crystal  space group  system  lab value  method  remark  result
amorphous Si57Y27Al16 oxide  -  -  -  r2SCAN+rVV10  a learned potential made the glass  dens. 3.30 g/cm³
CdAlGeN3  P21  -  -  DFT-HSE06  -  mass per unit volume 5.824 g/cm³; average nearest-neighbor distance 1.915 angstrom; lattice constant a 5.667 angstrom; lattice parameter b 5.193 angstrom; unit-cell edge length c 5.677 angstrom; β (conventional cell) 119.9 degrees
In5Ga2Sb7  I-4m2, #119  -  -  DFT-r2SCAN  -  mass per unit volume 5.567 g/cm³; average nearest-neighbor distance 2.771 angstrom; lattice constant a 4.551 angstrom; unit-cell edge length c 45.09 angstrom; mean distance between the antimony site and the 4 closest atoms 2.789 angstrom
SrTi2Sb2O  P4/mmm, #123  -  -  DFT-r2SCAN  -  mass per unit volume 5.53 g/cm³
BiInTe  P-3m1, #164  -  -  r2SCAN+rVV10  -  mass per unit volume 6.83 g/cm³; ΔE vs. competing phases 37 meV/atom; atomisation energy per atom 2.81 eV per atom; density of states at the Fermi energy 0.04 per eV per atom
TaF5  I4/m, #87  non-spin-polarized  TaF5 (monoclinic, C2/m): density = 5.19 g/cm³ (calculated from X-ray cell)  DFT-r2SCAN  -  mass per unit volume 5.42 g/cm³; atomisation energy per atom 5.46 eV per atom
Sr2CrNbO6  C2/m, #12  -  -  r2SCAN+U  -  mass per unit volume 5.63 g/cm³
C16H8Br2As2O2  P21/c, #14  -  -  HSE06+D3  doubtful: the cells may differ in a second way, such as a distortion that only some of them made, so their differences needn't come from the stated change  mass per unit volume 2.424 g/cm³; average nearest-neighbor distance 1.275 angstrom; lattice constant a 12.01 angstrom; lattice parameter b 4.605 angstrom; unit-cell edge length c 14.44 angstrom; β (conventional cell) 111.6 degrees
Ti4Fe7CuSn2Ge2  Cmm2, #35  -  -  DFT-r2SCAN  -  mass per unit volume 7.90 g/cm³; atomisation energy per atom 4.52 eV per atom; density of states at the Fermi energy 0.45 per eV per atom
Sc3C2  P2/m, #10  -  -  DFT-r2SCAN  -  mass per unit volume 3.31 g/cm³; ΔE vs. competing phases 59 meV/atom; atomisation energy per atom 6.03 eV per atom; density of states at the Fermi energy 0.20 per eV per atom
NbPd3Te3  P63/mcm  -  -  r2SCAN+rVV10  -  mass per unit volume 8.28 g/cm³; ΔE vs. competing phases 166 meV/atom; atomisation energy per atom 4.24 eV per atom; density of states at the Fermi energy 0.43 per eV per atom
Ta10MoW  P-1, #2  -  -  DFT-PBEsol  -  mass per unit volume 16.76 g/cm³; average nearest-neighbor distance 2.778 angstrom; lattice constant a 5.412 angstrom; lattice parameter b 6.459 angstrom; unit-cell edge length c 7.121 angstrom; Mo–neighbour distance averaged over the 8 closest atoms 2.775 angstrom
Ni2In-type Mg2Sn  -  -  Mg2Sn (Fm-3m): density = 3.66 g/cm³ (300 K)  DFT-r2SCAN  -  mass per unit volume 3.929 g/cm³; average nearest-neighbor distance 3.123 angstrom; lattice constant a 3.316 angstrom; unit-cell edge length c 14.85 angstrom; mean distance between the tin site and the 12 closest atoms 3.220 angstrom
Cs2PdH6  Fm-3m, #225  -  -  DFT-r2SCAN  -  mass per unit volume 3.45 g/cm³; ΔE vs. competing phases -15 meV/atom; atomisation energy per atom 2.45 eV per atom
TaW2  Cmcm  -  -  DFT-r2SCAN  -  mass per unit volume 18.42 g/cm³; average nearest-neighbor distance 2.732 angstrom; lattice constant a 3.204 angstrom; lattice parameter b 13.63 angstrom; unit-cell edge length c 4.530 angstrom; mean distance between the tungsten site and the 8 closest atoms 2.769 angstrom
a-Si36.2Al5.4O14N44.4  -  -  -  r2SCAN+rVV10  a learned potential made the glass  mass density ρm 2.950 g/cm³; E-modulus 213.454 GPa; average cation coordination number 4.028; mean bond length 1.739 angstrom; formation energy relative to the pure elements -1.485 eV per atom